| Crystal | Space group | Method | Remark | Result |
|---|---|---|---|---|
| RbInUBr6 | P-31c | r2SCAN+U | - | unit cell volume 764.1 Å³; number of atoms in the cell 18 |
| 3C-silicon carbide | - | MS2 | - | cell volume V 82.48 Å³; number of formula units Z 4; volume per atom 10.31 Å³ |
| Ba2LaRuO6 | P-1 | MACE-MPA-0+D3(BJ) (machine-learned potential) | not the ground state | unit-cell volume 158.3 Å³; number of formula units Z 1; volume per atom 15.83 Å³ |
| CdGeP2 (cadmium germanium phosphide) | P-4m2 | PBEsol | - | cell volume V 88.94 Å³; number of atoms in the cell 4; volume per atom 22.24 Å³ |
| Na3HgF7 | Cm | r2SCAN | - | volume of the conventional unit cell 307.6 Å³; number of atoms in the cell 22; volume per atom 13.98 Å³ |
| TiAuZn | P4mm | r2SCAN | - | conventional cell volume 95.89 Å³; number of atoms in the cell 6 |
| kesterite Cu2ZnSnSe4 | I-4 | r2SCAN | - | unit-cell volume (Z = 2) 369.8 Å³ |
| Hg2S | Pn-3m | r2SCAN | - | volume of the unit cell 222.9 Å³; number of formula units Z 2 |
| Ti2CrGa2 | P4/mbm | r2SCAN | - | conventional cell volume (Z = 2) 159.3 Å³; volume per atom 15.93 Å³ |
| FeB-type YPt | - | r2SCAN+rVV10 | - | conventional cell volume (Z = 4) 174.2 Å³ |
| IrSiP | Pmn21 | r2SCAN | - | conventional cell volume (Z = 2) 91.25 Å³ |
| InAlSb2 | I-42d | r2SCAN | - | unit-cell volume (16 atoms) 514.9 Å³ |
| BaTl2W2O8 | R-3m | r2SCAN | - | volume of the conventional unit cell (hexagonal axes) 711.6 Å³; number of formula units Z 3; volume per atom 18.25 Å³ |
| CoNiV2Sb4 | P312 | PBEsol | doubtful: it relaxed to a cell whose proportions differ from the given one's by over 8% | volume of the unit cell 427.6 Å³; number of atoms in the cell 24 |
| Cs2Li2Zn3Se5 | Cm | r2SCAN | - | conventional cell volume 628.8 Å³; number of formula units Z 2 |
| GaAlN2 | P3m1 | CHGNet 0.3.0 (machine-learned potential) | - | unit-cell volume 133.8 Å³; number of formula units Z 3 |
| Ga2Al7 | Immm | r2SCAN | - | cell volume 290.3 Å³; number of atoms in the cell 18 |
| Ti3GaC | Pm-3m | WC | - | cell volume 70.44 Å³; number of formula units Z 1; volume per atom 14.09 Å³ |
| Al10Ge2O19 | Cmc2_1 | r2SCAN | - | conventional cell volume (Z = 4) 1388 Å³ |
| Fe2Mn3Pt | P-3m1 | PBEsol | - | unit cell volume (Z = 1) 72.50 Å³ |
| Ru2Ni3Si10 | I4/mmm | LDA | - | unit cell volume (Z = 2) 405.5 Å³; volume per atom 13.52 Å³ |
| Hf2MoTi2N5 | Imm2 | PBE | - | unit cell volume 212.8 Å³; number of atoms in the cell 20 |
| rhombohedral cesium lead fluoride | - | PBE | - | unit cell volume (hexagonal axes, Z = 6) 696.4 Å³ |
| HeSr3Al2O6 | I4/mmm | r2SCAN | - | unit cell volume 287.5 Å³; number of atoms in the cell 24; volume per atom 11.98 Å³ |